DFT results

crystal; symmetry; case; functional; remark; result
La2 O9 Si1 Ti2; C2/m; vacant La site, Wyckoff position 4i (0.11, 0, 0.69); hybrid DFT (HSE06); further charges may be stable; "transition level above valence band (+2/-1) 1.63 eV; transition level below conduction band (+2/-1) 2.63 eV; transition level above valence band (-1/-3) 1.76 eV; transition level below conduction band (-1/-3) 2.49 eV"
melt-quenched amorphous Zn25.7Ga19.4O54.9; -; -; DFT (r2SCAN); a learned potential made the glass; static dielectric constant 11.780
ZrO2(100) (P42/nmc) on BeSe(110) (F-43m); -; -; r²SCAN+rVV10; -; "work of separation 1.74 J/m²; shortest distance across 1.59 Å; interface dipole -2.56 eV"
La4B2N5; C2/m; -; DFT (r2SCAN); -; "daylight through a 10 nm film 65 %; width of hyperbolic range 0.48 eV; mean interband ε2 from 800 to 2500 nm 4.1"
melt-quenched amorphous Al–Si–O–N (29.1 at.% Al, 10.2 at.% Si, 54 at.% O and 6.7 at.% N); -; -; r²SCAN+rVV10; a learned potential made the glass; "mean Born charge (Al) 2.77 e; mean Born charge (N) -2.10 e; mean Born charge (O) -1.83 e; mean Born charge (Si) 3.16 e"
Ni1 O6 U2; P321; -; r²SCAN+U; -; "energy above hull 0.0 meV/atom; density 8.78 g/cm³"
Ca2 Fe1 Nb1 O6; P21/c; 300 K; r²SCAN+U; -; "lattice thermal conductivity within one 100 nm grain (a) 4.0 W/(m K); lattice thermal conductivity within one 100 nm grain (b) 3.7 W/(m K); lattice thermal conductivity within one 100 nm grain (c) 4.0 W/(m K)"
Ge2 W1; Pnma; -; BEEF-vdW; -; density of states within about 0.4 eV of the Fermi level 0.140 states/eV per atom
Cu1 Pt7; Fm-3m; uniaxial [111] strain of -1%; DFT (LDA); -; calculated band gap 0.00 eV
O6 Rh2 Sr3; R-3c; -; DFT (r2SCAN); -; "field gradient Vzz (Sr) 5.86 ×10²¹ V/m²; field gradient's asymmetry (Sr) 0.97; quadrupole coupling size (Sr) 43.2 MHz; highest NQR line (Sr) 6.61 MHz; field gradient Vzz (O) -8.95 ×10²¹ V/m²; field gradient's asymmetry (O) 0.31"
MgAl2Te2Se2; C2; electrons; r²SCAN + SOC; -; "Seebeck coefficient at 300 K (doping 1e+18 per cm³) -361 μV/K; Seebeck coefficient at 300 K (doping 1e+19 per cm³) -175 μV/K; Seebeck coefficient at 300 K (doping 1e+20 per cm³) -53 μV/K"
PdAs2O6; P-31m; -; DFT (r2SCAN); -; "bulk over shear modulus 1.94; longitudinal sound speed 6.76 km/s; transverse sound speed 3.74 km/s; mean sound speed 4.17 km/s; Debye temperature 565 K; minimum lattice thermal conductivity 1.6 W/(m K)"
O12 P3 Sn1 Ti2; R-3c; -; hybrid DFT (HSE06); -; "calculated least direct gap 0.41 eV; calculated band gap with spin-orbit coupling 0.35 eV"
wolframite-type ScTaO4; P2/c; holes; HSE06 + SOC; -; "highest power factor over relaxation time (300 K) 21 ×10¹⁰ W/(m K² s); highest power factor over relaxation time (600 K) 39 ×10¹⁰ W/(m K² s); highest power factor over relaxation time (900 K) 45 ×10¹⁰ W/(m K² s)"
Na6 O1 Te2; P-3m1; -; DFT (r2SCAN); -; electronic permittivity by r2SCAN 4.33
K2 Mn1 Sn1 Te4; I-42m; -; r²SCAN+rVV10; -; "energy above hull 0.0 meV/atom; cohesive energy 3.14 eV/atom; density 4.76 g/cm³; formation energy with spin-orbit coupling -0.783 eV/atom"
melt-quenched amorphous AgSiSbTe (atomic ratio Ag:Si:Sb:Te = 5:23:21:51); -; -; r²SCAN+rVV10; "a learned potential made the glass; this method failed its lab check; its conductivities tend to be low"; "Allen-Feldman thermal conductivity at 300 K 0.127 W/(m K); thermal diffusivity at 300 K 0.106 mm²/s"
Ca1 La2 Te4; P2/m; -; r²SCAN+rVV10; -; "bulk over shear modulus 1.64; longitudinal sound speed 3.39 km/s; transverse sound speed 1.97 km/s; mean sound speed 2.18 km/s; Debye temperature 194 K; minimum lattice thermal conductivity 0.36 W/(m K)"
Y2TeSe2; Immm; Fe on Y's site; r²SCAN+rVV10 with HSE06 band edges; -; "transition level above valence band (+1/0) 0.11 eV; transition level below conduction band (+1/0) 2.03 eV; transition level above valence band (0/-1) 0.97 eV; transition level below conduction band (0/-1) 1.17 eV"
Al3 V2; C2/m; uniaxial [001] strain of +1%; DFT (r2SCAN); -; lowest optical phonon at the zone centre (negative if imaginary) 197.8 cm⁻¹
O3 Si1 Zn1; R3m; In substitutional on Zn, sublattice concentration 1/7; hybrid DFT (HSE06); doubtful: it includes the strain energy of another functional's geometry; substitution energy 1.92 eV
Cu2 La3 Zn1; Cmmm; -; DFT (r2SCAN); -; "states at the Fermi level per eV per atom of its element (La 5d) 1.07; states at the Fermi level per eV per atom of its element (La 4f) 0.11; states at the Fermi level per eV per atom of its element (Cu 3d) 0.13; states at the Fermi level per eV per atom of its element (Zn 3d) 0.020"
Mg1 Rh4 Si6; I-42m; -; DFT (r2SCAN); -; "interband ε2 (0.5 eV) 15; interband ε2 (0.75 eV) 24; interband ε2 (1 eV) 19; interband ε2 (1.25 eV) 15; interband ε2 (1.5 eV) 12; interband ε2 (2 eV) 12"
Cd4 S3 Sn1 Te2 (11-20); R3m; 4.1 Å thick; DFT (r2SCAN); -; "mean distance to the nearest neighbour 2.538 Å; distance between the film's outermost nuclei 3.518 Å; shortest distance between two atoms 2.423 Å"
Ba1 O6 V2; C2/m; free carriers (electrons); HSE06 + SOC; The electrons are so heavy that they may hop rather than move in bands, which the calculation assumes; "Seebeck coefficient at 300 K (doping 1e+18 per cm³) -856 μV/K; Seebeck coefficient at 300 K (doping 1e+19 per cm³) -658 μV/K; Seebeck coefficient at 300 K (doping 1e+20 per cm³) -460 μV/K; Seebeck coefficient at 300 K (doping 1e+21 per cm³) -262 μV/K"
Mn3PdO8; R-3m; -; r²SCAN+U+rVV10; -; magnetisation 0.82 T
Zr2Mo3Al; R-3m; -; DFT-PBEsol; -; calculated band gap 0.00 eV
As2 Ce1 O2 Y1 Zn2; P4mm; -; DFT (r2SCAN); -; electrons per atom (filled shells, O 2p) 4.8
Co1 Pt1 Ti1; Cmcm; -; DFT (r2SCAN); -; "largest atomic moment 1.39 μB; magnetisation 0.00 T; size of the spin polarisation at Fermi level 0.00 %; lead of parallel spins over the best other order -5 meV per magnetic atom"
thortveitite-type In2Ge2O7; C2/m; (111) surface; DFT (r2SCAN); -; surface energy 1.06 J/m2
Na2Cd3(P2O7)2; P-1; holes; HSE06 + SOC; The holes are so heavy that they may hop rather than move in bands, which the calculation assumes; "Seebeck coefficient at 900 K (doping 1e+18 per cm³) 822 μV/K; Seebeck coefficient at 900 K (doping 1e+19 per cm³) 623 μV/K; Seebeck coefficient at 900 K (doping 1e+20 per cm³) 425 μV/K; Seebeck coefficient at 900 K (doping 1e+21 per cm³) 229 μV/K"
Ba2Ir2Zn3Ga; Cm; -; DFT (r2SCAN); -; "interband ε2 (0.5 eV) 52; interband ε2 (0.75 eV) 32; interband ε2 (1 eV) 27; interband ε2 (1.25 eV) 23; interband ε2 (1.5 eV) 23; interband ε2 (2 eV) 15"